r2SCAN+U predicts that monoclinic Cr1 O7 P2 Sr1 [P2_1/c] has a bulk modulus of 68 GPa.
DFT (r2SCAN) predicts that triclinic Ba1 Bi1 F7 Sn1 [P-1] has a density of 5.95 g/cm³, an energy above competing phases of 30 meV/atom and a cohesive energy of 4.39 eV/atom.